Simulation summary

## Cl5Cs2SU (I4mm, tetragonal)
r2SCAN+U results
net moment: 0.00 μB per atom

## Nb5PtRh4 (P4/mmm, tetragonal)
r²SCAN results
mean Bader charge (Nb): 1.05 e
mean Bader charge (Rh): -1.03 e
mean Bader charge (Pt): -1.12 e

## Zn4S3Te (R3m), -3% uniaxial strain along [0001]
Stillinger-Weber (force field) results
lowest optical phonon at the zone centre (negative if imaginary): 59.22 cm⁻¹

## Gd6O12W (R-3, rhombohedral), temp. 600 K
r²SCAN results
median free path (heat carriers): 18 nm
median speed (heat carriers): 2.7 km/s
median lifetime (heat carriers): 6.2 ps

## BiSb3O9 (P21/m), Pb on Bi's site
HSE results
transition level above valence band (+1/0): 0.82 eV
transition level below conduction band (+1/0): 2.86 eV
transition level above valence band (0/-1): 0.98 eV
transition level below conduction band (0/-1): 2.70 eV

## AlGaSn4Y4 (Pmmm, orthorhombic), periodic 1/1 multilayer
r2SCAN+D3(BJ) results
remark: doubtful: it includes the strain energy of another functional's geometry
energy of formation: -0.70 eV per atom

## Cs2FeF5 (P4/mmm)
GGA-PBEsol results
bulk modulus: 24 GPa

## H2IRbS (Pmma, orthorhombic)
r2SCAN+rVV10 shifted to the HSE06 gap results
refractive index at long wavelengths: 1.68
electronic permittivity: 2.82
refractive index at 589 nm: 1.72
birefringence at long wavelengths: 0.095
birefringence at 589 nm: 0.107
Abbe number: 26